* cubic PbTlCs<sub>2</sub>F<sub>6</sub> (space group Fm-3m): r²SCAN+rVV10 modulus of rigidity (G) 18 GPa, elastic modulus 49 GPa
* Ba2CaGa2As4 (space group C2/m): r²SCAN+rVV10 modulus of rigidity (G) 26.8 GPa, elastic modulus 67.4 GPa, Poisson's coefficient ν 0.26, crystallographic density D<sub>x</sub> 5.22 g/cm^3, modulus of hydrostatic compression 45.9 GPa, A^U 0.25
* SmBO3 (space group P-1): r2SCAN meta-GGA modulus of rigidity (G) 46.3 GPa, elastic modulus 118 GPa, Poisson's coefficient ν 0.27, crystallographic density D<sub>x</sub> 5.91 g/cm^3, modulus of hydrostatic compression 41.0 GPa, A^U 8.5
* monoclinic Ba<sub>2</sub>GeSi<sub>3</sub>O<sub>10</sub> (space group P2<sub>1</sub>): r2SCAN meta-GGA modulus of rigidity (G) 33.3 GPa, elastic modulus 83.0 GPa, Poisson's coefficient ν 0.25, crystallographic density D<sub>x</sub> 3.97 g/cm^3, modulus of hydrostatic compression 53.7 GPa, A^U 0.33